DFT results

With DFT-r2SCAN, we obtain for As2 Ba2 Cu1 O8 [P-1] a magnetic moment of 0.00 μB/formula unit. With DFT-r2SCAN, we obtain for B3 Li1 Ta1 [R-3m] a magnetic moment of 0.00 μB/formula unit. Calculations on PbAs2O6 [P-31m] with DFT-HSE06 yield a magnetic moment of 0.00 μB/formula unit. With r2SCAN+rVV10, we obtain for potassium cuprate(III) [Pmmm] a magnetic moment of 0.00 μB/formula unit.